DFT results

According to WC, GaPtHfLi in F-43m has a volume of the conventional unit cell (Z = 4) of 245.8 Å³.
According to PBEsol, Cd4MgS3Se2 in R3m has a volume of the conventional unit cell (hexagonal axes) of 771.6 Å³ and a number of atoms in the cell of 30.
At the r2SCAN level, body-centered cubic wolfram shows a volume of the conventional unit cell of 31.45 Å³ and a number of atoms in the cell of 2.
At the r2SCAN+rVV10 level, Bi3Sr2BaNa3 in Amm2 shows a volume of the conventional unit cell of 614.0 Å³ and a number of atoms in the cell of 18.
According to r2SCAN, ErBO3 in R-3c has a volume of the conventional unit cell (hexagonal axes) of 344.7 Å³ and a number of atoms in the cell of 30.
At the r2SCAN level, AlThGeSi in Cmcm shows a volume of the conventional unit cell (16 atoms) of 319.8 Å³ and a volume per atom of 19.99 Å³.
At the r2SCAN level, marcasite-type OsAs2 shows a volume of the conventional unit cell (Z = 2) of 102.0 Å³.
According to PBEsol, MoWO6 in P4mm has a volume of the conventional unit cell (8 atoms) of 111.5 Å³.
According to SevenNet-l3i5 (machine-learned potential), BiAu2In in Cm has a volume of the conventional unit cell (Z = 2) of 200.4 Å³.
According to AM05, CaCAs2 in R-3m has a volume of the conventional unit cell (hexagonal axes, Z = 3) of 359.1 Å³.
At the EAM (force field) level, Ti3Pb in P63/mmc shows a volume of the conventional unit cell of 177.1 Å³ and a number of formula units Z of 2.
According to LDA, ZrO2 in P42/nmc has a volume of the conventional unit cell of 64.60 Å³ and a number of atoms in the cell of 6.
According to SevenNet-0 (machine-learned potential), Ni2HfSb in Fm-3m has a volume of the conventional unit cell of 247.2 Å³, a number of formula units Z of 4 and a volume per atom of 15.45 Å³.
According to PBEsol, Sn3Ag5Au4 in P3m1 has a volume of the conventional unit cell (12 atoms) of 222.6 Å³.
At the r2SCAN level, Ti2La2SiO9 in C2/m shows a volume of the conventional unit cell of 698.3 Å³ and a number of formula units Z of 4.
According to rMS-RPBEl, Cd3ZnIn2 in P4/mmm has a volume of the conventional unit cell (6 atoms) of 132.3 Å³.
According to r2SCAN+rVV10, As2O2Cl6 in P21/c has a volume of the conventional unit cell of 459.6 Å³ and a number of formula units Z of 2.
At the r2SCAN level, IrBaSiO6 in P312 shows a volume of the conventional unit cell (Z = 1) of 125.2 Å³.
According to r2SCAN, Al2IrRh in P4/mmm has a volume of the conventional unit cell (Z = 1) of 53.20 Å³.
At the r2SCAN level, NiLaGe3 in I4mm shows a volume of the conventional unit cell (Z = 2) of 187.9 Å³.
According to r2SCAN, Ni3Mg4LiO8 in P4/mmm has a volume of the conventional unit cell of 142.7 Å³, a number of formula units Z of 1 and a volume per atom of 8.920 Å³.
According to r2SCAN, Os2AlNa3Si2O12 in I41/acd has a volume of the conventional unit cell of 1762 Å³ and a number of atoms in the cell of 160.
According to SevenNet-0 (machine-learned potential), Pb3CdSe2Te2 in R3m has a volume of the conventional unit cell (hexagonal axes) of 741.3 Å³, a number of atoms in the cell of 24 and a volume per atom of 30.89 Å³.
According to optB88-vdW, wurtzite cadmium(II) sulfide in P63mc has a volume of the conventional unit cell of 103.0 Å³, a number of atoms in the cell of 4 and a volume per atom of 25.74 Å³.